Computed values

| formula | symmetry | case | method | result |
|---|---|---|---|---|
| MgSb | Pbca, #61 | temperature: 300, bands: hse06, carriers: electrons, doping: 19 | AMSET without the carriers' screening of phonons (r2SCAN's bands fitted to HSE06's, with spin-orbit coupling) | AMSET-calculated electron mobility μ_e at 300 K 142 cm²/(V s); AMSET electron mobility along the second-best axis at 300 K 172 cm²/(V s); relative contribution of polar optical phonons to electron scattering in the pure crystal at 300 K 96 %; intrinsic electron–polar-phonon scattering rate at 300 K 34.9 per ps; μ_n from AMSET at 300 K and 10¹⁹ electrons/cm³ 109 cm²/(V s); electrical conductivity at an electron concentration of 10¹⁹ cm⁻³ and 300 K (AMSET) 174 S/cm |
| NaNiO2 | P2_1/c, #14 | (010) face, t_film = 13.5 Å | r²SCAN | conduction band minimum below the vacuum level 3.77 eV |
| MgSnAsP | I2_12_12_1, #24 | - | r²SCAN | optical dielectric constant calculated with r2SCAN 8.83 |
| Ba2GaSnSe5 | Cmc21 | - | r2SCAN+rVV10 | density of states at the Fermi level with spin-orbit coupling 0.30 per eV per atom |